compound; space group; system; method; result; observed
AlIrRuHf; F-43m, no. 216; -; PBEsol; "lowest optical phonon frequency at Γ (imaginary shown as negative) 173.9 1/cm; orientation-averaged linear thermal expansion coefficient αL(300 K) 6.398 10⁻⁶/K; Grüneisen γ(300 K) 1.768; CP(T = 300 K) 93.08 J/(mol K); entropy (298.15 K) 118.00 J/(mol K)"; -
AuBa2Te2F2; P-4m2, no. 115; -; r²SCAN+rVV10; "heat capacity at 50 K and constant volume 80.5 J/(mol K); heat capacity at 100 K and constant volume 131.6 J/(mol K); heat capacity at 200 K and constant volume 161.0 J/(mol K); heat capacity at 298 K and constant volume 168.0 J/(mol K); heat capacity at 600 K and constant volume 172.9 J/(mol K); heat capacity at 1000 K and constant volume 174.3 J/(mol K)"; -
Mg2Sr2P3; C2/m, no. 12; -; r²SCAN; "heat capacity at 50 K and constant volume 37.8 J/(mol K); heat capacity at 100 K and constant volume 94.5 J/(mol K); heat capacity at 200 K and constant volume 144.2 J/(mol K); heat capacity at 298 K and constant volume 159.6 J/(mol K); heat capacity at 600 K and constant volume 170.8 J/(mol K); heat capacity at 1000 K and constant volume 172.9 J/(mol K)"; -
Cr5RbS8; C2/m, no. 12; -; r²SCAN; "50 K vibrational entropy 28 J/(mol K); 100 K vibrational entropy 95 J/(mol K); 200 K vibrational entropy 244 J/(mol K); 298 K vibrational entropy 360 J/(mol K); 600 K vibrational entropy 588 J/(mol K); 1000 K vibrational entropy 763 J/(mol K)"; -
Ni2SrK2S4; C2/m, no. 12; -; PBEsol+DMFT; electronic heat capacity coefficient 39.798 mJ/(mol K²); -
AlIn3Au6; P21/m, no. 11; -; r²SCAN; "E_above_hull 52 meV/atom; E_coh 3.35 eV per atom; Fermi-level density of states 0.33 per eV per atom; band value of the electronic specific heat coefficient 7.7 mJ/(mol K²); theoretical density 12.91 g/cc; ΔHf (incl. SOC) -0.222 eV per atom"; -
Cu2O3; Ia-3, no. 206; -; r²SCAN; "50 K vibrational entropy 4.5 J/(mol K); 100 K vibrational entropy 21.0 J/(mol K); 200 K vibrational entropy 61.0 J/(mol K); 298 K vibrational entropy 96.0 J/(mol K); 600 K vibrational entropy 172.0 J/(mol K); 1000 K vibrational entropy 233.0 J/(mol K)"; -
Sr2Zn3Al4Si; P-4m2; -; r²SCAN; "E_above_hull 45 meV/atom; E_coh 3.00 eV per atom; Fermi-level density of states 0.28 per eV per atom; band value of the electronic specific heat coefficient 6.5 mJ/(mol K²); theoretical density 4.12 g/cc"; -
Ag2Cu9La; R-3m, no. 166; -; r²SCAN; "E_above_hull 30 meV/atom; E_coh 3.79 eV per atom; Fermi-level density of states 0.37 per eV per atom; band value of the electronic specific heat coefficient 10.4 mJ/(mol K²); theoretical density 8.90 g/cc"; -
Al2AgLa; R-3m, no. 166; -; r²SCAN; "E_above_hull 17 meV/atom; E_coh 3.94 eV per atom; Fermi-level density of states 0.51 per eV per atom; band value of the electronic specific heat coefficient 4.80 mJ/(mol K²); theoretical density 5.88 g/cc"; -
ZnRh2Zr; Fm-3m, no. 225; -; PBEsol+DMFT; electronic heat capacity coefficient 2.484 mJ/(mol K²); -
Mo5Nb2Ta; I4/mmm, no. 139; -; PBEsol+DMFT; electronic heat capacity coefficient 10.832 mJ/(mol K²); -
V5S8; C2/m, no. 12; -; PBEsol+DMFT; electronic heat capacity coefficient 67.41 mJ/(mol K²); -
Fe2B; I4/mcm, no. 140; +1.2% equibiaxial strain in (001); PBEsol+DMFT; electronic heat capacity coefficient 41.49 mJ/(mol K²); unstrained Fe2B (I4/mcm): Sommerfeld coefficient 10.641 mJ/(mol K²)
Nb12NiAl3; Pmmm; -; r²SCAN; "E_above_hull 41 meV/atom; E_coh 5.98 eV per atom; Fermi-level density of states 1.21 per eV per atom; band value of the electronic specific heat coefficient 45.6 mJ/(mol K²); theoretical density 7.60 g/cc"; -
BiCo2MgO6; R3, no. 146; -1% equibiaxial strain in (0001); PBEsol+DMFT; electronic heat capacity coefficient 14.13 mJ/(mol K²); -
Sn2NbPbO6; P4mm; -; PBEsol+DMFT; electronic heat capacity coefficient 4.50 mJ/(mol K²); -
Ir6CaSi4; P-6m2, no. 187; -; r²SCAN; "E_above_hull 6 meV/atom; E_coh 6.59 eV per atom; Fermi-level density of states 0.28 per eV per atom; band value of the electronic specific heat coefficient 7.3 mJ/(mol K²); theoretical density 13.44 g/cc; ΔHf (incl. SOC) -0.787 eV per atom"; -
Zr5SbAs2; I4/mcm, no. 140; -; r²SCAN; "E_above_hull 0.0 meV/atom; E_coh 5.65 eV per atom; Fermi-level density of states 0.44 per eV per atom; band value of the electronic specific heat coefficient 8.32 mJ/(mol K²); theoretical density 7.40 g/cc; ΔHf (incl. SOC) -1.063 eV per atom"; -
Ti2Mo2C3; P-1; -; PBEsol+DMFT; electronic heat capacity coefficient 8.484 mJ/(mol K²); -
InAuBa2; P4/mmm, no. 123; -; r²SCAN; "E_above_hull 86 meV/atom; E_coh 3.07 eV per atom; Fermi-level density of states 0.54 per eV per atom; band value of the electronic specific heat coefficient 5.08 mJ/(mol K²); theoretical density 6.88 g/cc; ΔHf (incl. SOC) -0.586 eV per atom"; -
In4MnCaO8; R3m, no. 160; -; r²SCAN+U; "E_above_hull 54 meV/atom; Fermi-level density of states 0.04 per eV per atom; band value of the electronic specific heat coefficient 1.3 mJ/(mol K²); theoretical density 5.90 g/cc"; -
Ag6Sr3Sb5; Pmmn, no. 59; -; r²SCAN+rVV10; "E_above_hull 31 meV/atom; E_coh 3.30 eV per atom; Fermi-level density of states 0.30 per eV per atom; band value of the electronic specific heat coefficient 9.9 mJ/(mol K²); theoretical density 7.17 g/cc; ΔHf (incl. SOC) -0.530 eV per atom"; -
Hf5Ni2Ir; I4/mcm; -; r²SCAN; "E_above_hull 41 meV/atom; E_coh 6.54 eV per atom; Fermi-level density of states 0.94 per eV per atom; band value of the electronic specific heat coefficient 17.68 mJ/(mol K²); theoretical density 13.79 g/cc; ΔHf (incl. SOC) -0.524 eV per atom"; -
Ti4WCu3; P4/mmm; -; PBEsol+DMFT; electronic heat capacity coefficient 44.288 mJ/(mol K²); -
GaLa2Ge; P21/m, no. 11; -; r²SCAN; "E_above_hull 25 meV/atom; E_coh 4.51 eV per atom; Fermi-level density of states 0.35 per eV per atom; band value of the electronic specific heat coefficient 3.28 mJ/(mol K²); theoretical density 6.33 g/cc"; -
AgTaWO6; R3; -; r²SCAN; "50 K vibrational entropy 18.9 J/(mol K); 100 K vibrational entropy 61.2 J/(mol K); 200 K vibrational entropy 142.2 J/(mol K); 298 K vibrational entropy 206.1 J/(mol K); 600 K vibrational entropy 342.0 J/(mol K); 1000 K vibrational entropy 450.9 J/(mol K)"; -
MoZr4N2; I4/mmm, no. 139; -; r²SCAN, harmonic; "upper-to-lower edge frequency ratio of the lowest phonon band gap (r2SCAN, 1 if no gap) 1.73; r2SCAN zero-point vibrational energy 46.9 meV/atom; r2SCAN vibrational entropy at 298 K 180.6 J/(mol K)"; -
SnIn2Te; I-42d, no. 122; -; PBEsol; "lowest optical phonon frequency at Γ (imaginary shown as negative) 31.77 1/cm; orientation-averaged linear thermal expansion coefficient αL(300 K) 5.695 10⁻⁶/K; Grüneisen γ(300 K) 0.542; CP(T = 300 K) 97.44 J/(mol K); entropy (298.15 K) 189.12 J/(mol K)"; -
YRhIrB2; I-4m2; -; r²SCAN; "E_above_hull 54 meV/atom; E_coh 6.59 eV per atom; Fermi-level density of states 0.25 per eV per atom; band value of the electronic specific heat coefficient 2.90 mJ/(mol K²); theoretical density 9.71 g/cc; ΔHf (incl. SOC) -0.766 eV per atom"; -
CsUO11N3; R-3c, no. 167; -; r²SCAN; "heat capacity at 50 K and constant volume 101 J/(mol K); heat capacity at 100 K and constant volume 166 J/(mol K); heat capacity at 200 K and constant volume 222 J/(mol K); heat capacity at 298 K and constant volume 261 J/(mol K); heat capacity at 600 K and constant volume 334 J/(mol K); heat capacity at 1000 K and constant volume 370 J/(mol K)"; -
Ni3N; P6322, no. 182; +2% equibiaxial strain in (10-10); PBEsol+DMFT; electronic heat capacity coefficient 8.776 mJ/(mol K²); -